Simulation summary

At the DFT-r2SCAN level, BiCu2O6As in Pnma shows a volume of 12.4 Å³ per atom.

At the DFT-r2SCAN level, Y3Eu in Imm2 shows a N(E_F) of 0.66 per eV per atom.

According to DFT-r2SCAN, the (001) surface of ErO(OH) in P21/m (ending in O over H) has an E_surf of 0.43 J/m2.

At the DFT-r2SCAN level, Ba3Cu2O5 in Immm (at 300 K) shows a κ_lat of 4.6 W m-1 K-1, a κ_L (isotopically pure) of 4.6 W m-1 K-1, a phonon thermal conductivity for a grain size of 100 nm of 3.0 W m-1 K-1, a phonon thermal diffusivity D_ph of 2.0 mm²/s, an isochoric heat capacity per unit volume of 2.26 MJ/(m³ K) and a mode-heat-capacity-weighted average anharmonic linewidth as a percentage of frequency of 3.6.

According to DFT-r2SCAN, CuPtMg2 in Fm-3m has a CIE 1976 lightness of 84, a CIE 1976 a* coordinate of 6, a b* value of -4 and a C*_ab of 7.

At the r2SCAN+U level, MnNaCs2F6 in C2/m shows an elastic constant C44 of 15.0 GPa, an elastic constant C55 of 18.5 GPa, an elastic constant C66 of 18.3 GPa, an elastic constant C15 of 0.8 GPa, an elastic constant C25 of -3.1 GPa and an elastic constant C35 of -0.7 GPa.

According to DFT-r2SCAN, Mg9SrBa2 in R-3m has an unscreened plasma energy of the conduction electrons of 3.45 eV, a smallest principal value of unscreened ħω_p of 3.23 eV, a ħω of the lowest plasmon of 9.25 eV, a plasmonic figure of merit −ε′/ε″ at 633 nm of 0.81, a total solar absorptance of an opaque surface of 28 % and a luminous transmittance T_lum for a 10 nm thin film of 33 %.

According to r2SCAN + spin-orbit coupling, AgCo4Ti5 in P4/mmm has a m_L(Ag) with spins along the c direction of 0.002 μB and a m_orb(Ag) for M ∥ a of -0.005 μB.